Formula; Symmetry; Method; Result
SnIn3Ir; C2/m; DFT (r2SCAN); "E_above_hull 126 meV/atom; cohesive energy per atom 3.62 eV per atom; density of states at the Fermi level 0.50 per eV per atom; bare electronic specific heat coefficient γ 5.85 mJ/(mol K²); calculated density 9.03 g/cm3; formation energy per atom including spin-orbit coupling -0.100 eV per atom"
Sn3Au4PdSr2; P-4m2; DFT (r2SCAN); "E_above_hull 62 meV/atom; cohesive energy per atom 3.68 eV per atom; density of states at the Fermi level 0.41 per eV per atom; bare electronic specific heat coefficient γ 9.8 mJ/(mol K²); calculated density 9.85 g/cm3; formation energy per atom including spin-orbit coupling -0.577 eV per atom"
PtCu2AuZn4; Pmm2; DFT (r2SCAN); "E_above_hull 5 meV/atom; cohesive energy per atom 3.13 eV per atom; density of states at the Fermi level 0.26 per eV per atom; bare electronic specific heat coefficient γ 4.88 mJ/(mol K²); calculated density 11.79 g/cm3; formation energy per atom including spin-orbit coupling -0.279 eV per atom"
Ag6LaSi2; P4/mmm; DFT (r2SCAN); "E_above_hull 41 meV/atom; cohesive energy per atom 3.62 eV per atom; density of states at the Fermi level 0.33 per eV per atom; bare electronic specific heat coefficient γ 7.11 mJ/(mol K²); calculated density 8.29 g/cm3"
W2TaTi; F-43m; DFT (r2SCAN); "E_above_hull 69 meV/atom; cohesive energy per atom 7.16 eV per atom; density of states at the Fermi level 1.08 per eV per atom; bare electronic specific heat coefficient γ 10.20 mJ/(mol K²); calculated density 15.13 g/cm3; formation energy per atom including spin-orbit coupling -0.014 eV per atom"
Pd6Sb2As; P-62m; DFT (r2SCAN); "E_above_hull 46 meV/atom; cohesive energy per atom 4.00 eV per atom; density of states at the Fermi level 0.63 per eV per atom; bare electronic specific heat coefficient γ 13.23 mJ/(mol K²); calculated density 10.58 g/cm3; formation energy per atom including spin-orbit coupling -0.378 eV per atom"
Ca3InGa2; P4/mmm; DFT (r2SCAN); "E_above_hull 42 meV/atom; cohesive energy per atom 2.90 eV per atom; density of states at the Fermi level 0.42 per eV per atom; bare electronic specific heat coefficient γ 5.88 mJ/(mol K²); calculated density 4.05 g/cm3"
RhAuZn2; P4/mmm; DFT (r2SCAN); "E_above_hull 0.0 meV/atom; cohesive energy per atom 3.36 eV per atom; density of states at the Fermi level 0.17 per eV per atom; bare electronic specific heat coefficient γ 1.64 mJ/(mol K²); calculated density 12.49 g/cm3; formation energy per atom including spin-orbit coupling -0.415 eV per atom"